Calculated properties

Formula & Symmetry & Theory & Remark & CBM effective mass [m0] \\
\hline
CAl4F6O & R3m & rVV10 & doubtful & 2.59 \\